{"compound": "NbSi2 on InAlAs2(001)", "method": "r2SCAN with HSE06 band edges", "remark": "this method failed a lab check: a barrier's change between two contacts on one III–V crystal; this method failed a lab check: a barrier's change between two nitrides or other such compounds on Si or Ge", "φBn [eV]": 0.53, "φBp [eV]": 0.83}
{"compound": "c-BN(110) with a ScGa overlayer", "method": "r2SCAN with HSE06 band edges", "remark": "this method failed its lab check", "φBn [eV]": 3.04, "φBp [eV]": 2.74}
{"compound": "I4/mmm Pr2O2Te(101) with an I4/mmm MoSi2(101) overlayer", "method": "r2SCAN+rVV10 with HSE06 band edges", "remark": "this method failed a lab check: a barrier's change between two metals on one substrate; 4f levels left out", "φBn [eV]": 2.16, "φBp [eV]": 0.0918}
{"compound": "Hf2Au on Si(111)", "method": "r2SCAN with HSE06 band edges", "remark": "this method failed its lab check", "φBn [eV]": 0.28, "φBp [eV]": 0.84}
{"compound": "GaSb(110) with a CuGa2 overlayer", "method": "r2SCAN with HSE06 band edges", "remark": "this method failed its lab check", "φBn [eV]": 0.44, "φBp [eV]": 0.10}
{"compound": "PtCoO2 on Ga2AsSb(110)", "method": "r2SCAN with HSE06 band edges", "remark": "this method failed its lab check", "φBn [eV]": 0.18, "φBp [eV]": 0.23}
{"compound": "InAlAs2(110) with a TaB2 overlayer", "method": "r2SCAN with HSE06 band edges", "remark": "this method failed a lab check: a barrier's change between two contacts on one III–V crystal; this method failed a lab check: a barrier's change between two nitrides or other such compounds on Si or Ge", "φBn [eV]": 0.28, "φBp [eV]": 1.08}
{"compound": "Fm-3m Rb2Te(111) with a Fm-3m Ag(111) overlayer", "method": "r2SCAN+rVV10 with HSE06 band edges", "remark": "this method failed a lab check: a barrier's change between two metals on one substrate", "φBn [eV]": 0.498, "φBp [eV]": 2.02}
{"compound": "YCu2 on c-BN(001)", "method": "r2SCAN with HSE06 band edges", "remark": "this method failed its lab check", "φBn [eV]": 3.80, "φBp [eV]": 1.98}
{"compound": "GaN(0001) with a NiBi2 overlayer", "method": "r2SCAN with HSE06 band edges", "remark": "this method failed its lab check", "φBn [eV]": 0.56, "φBp [eV]": 2.59}
{"compound": "Cmce Bi2TeO6(010) with a Fm-3m Co(100) overlayer", "method": "r2SCAN+rVV10 with HSE06 band edges", "remark": "this method failed a lab check: a barrier's change between two metals on one substrate", "φBn [eV]": 0.21, "φBp [eV]": 2.75}
{"compound": "Pm-3m KZnF3(110) with a P63/mcm Sc5Si3(10-10) overlayer", "method": "r2SCAN+rVV10 with HSE06 band edges", "remark": "this method failed a lab check: a barrier's change between two metals on one substrate", "φBn [eV]": 0.98, "φBp [eV]": 5.40}